DFT results

compound; space group; case; method; result
α-Sr3(PO4)2; R-3m; at 300 K; r2SCAN meta-GGA; "frequency below which phonons contribute 50% of κ_L in 100 nm grains 90 1/cm; frequency below which phonons contribute 90% of κ_L in 100 nm grains 227 1/cm"
Li2SrSnS4; I-42m; at 300 K; r2SCAN meta-GGA; "frequency below which phonons contribute 50% of κ_L in 100 nm grains 62 1/cm; frequency below which phonons contribute 90% of κ_L in 100 nm grains 175 1/cm"
scheelite-type HfSiO4; -; at 600 K; r2SCAN meta-GGA; "frequency below which phonons contribute 50% of κ_L in 100 nm grains 100 1/cm; frequency below which phonons contribute 90% of κ_L in 100 nm grains 474 1/cm"
SrPtSbO6; P312; at 300 K; r2SCAN meta-GGA; "frequency below which phonons contribute 50% of κ_L in 100 nm grains 68 1/cm; frequency below which phonons contribute 90% of κ_L in 100 nm grains 163 1/cm"
LiMn4O8; P212121; at 600 K; r2SCAN+U; "frequency below which phonons contribute 50% of κ_L in 100 nm grains 78 1/cm; frequency below which phonons contribute 90% of κ_L in 100 nm grains 154 1/cm"
Ca6P3N; R-3; at 300 K; r2SCAN+rVV10; "frequency below which phonons contribute 50% of κ_L in 100 nm grains 62 1/cm; frequency below which phonons contribute 90% of κ_L in 100 nm grains 167 1/cm"
Zn3MnTe4; P-43m; at 300 K; r2SCAN+rVV10; "frequency below which phonons contribute 50% of κ_L in 100 nm grains 47 1/cm; frequency below which phonons contribute 90% of κ_L in 100 nm grains 94 1/cm"
Ba4SrTe5; R-3m; at 300 K; r2SCAN+rVV10; "frequency below which phonons contribute 50% of κ_L in 100 nm grains 57 1/cm; frequency below which phonons contribute 90% of κ_L in 100 nm grains 90 1/cm"
MnFeTi(PO4)3; R3c; at 600 K; r2SCAN+U; "frequency below which phonons contribute 50% of κ_L in 100 nm grains 72 1/cm; frequency below which phonons contribute 90% of κ_L in 100 nm grains 364 1/cm"
Nb2RuPtSn2; I-42d; at 600 K; r2SCAN meta-GGA; "frequency below which phonons contribute 50% of κ_L in 100 nm grains 66 1/cm; frequency below which phonons contribute 90% of κ_L in 100 nm grains 169 1/cm"
Ga2Al2Sb2O9; Pbam; at 600 K; r2SCAN meta-GGA; frequency below which phonons contribute 90% of κ_L in 100 nm grains 485 1/cm
YCrWO6; Pna21; at 300 K; r2SCAN+U; "frequency below which phonons contribute 50% of κ_L in 100 nm grains 81 1/cm; frequency below which phonons contribute 90% of κ_L in 100 nm grains 192 1/cm"
pyrite-type SnN2; -; at 300 K; r2SCAN meta-GGA; "frequency below which phonons contribute 50% of κ_L in 100 nm grains 141 1/cm; frequency below which phonons contribute 90% of κ_L in 100 nm grains 239 1/cm"
Mg2Al3TiS8; R-3m; at 600 K; r2SCAN meta-GGA; "frequency below which phonons contribute 50% of κ_L in 100 nm grains 80 1/cm; frequency below which phonons contribute 90% of κ_L in 100 nm grains 237 1/cm"
Sr3SF3; R-3; at 300 K; r2SCAN meta-GGA; "frequency below which phonons contribute 50% of κ_L in 100 nm grains 60 1/cm; frequency below which phonons contribute 90% of κ_L in 100 nm grains 128 1/cm"
LaZrO2N; Pnma; at 600 K; r2SCAN meta-GGA; "frequency below which phonons contribute 50% of κ_L in 100 nm grains 77 1/cm; frequency below which phonons contribute 90% of κ_L in 100 nm grains 377 1/cm"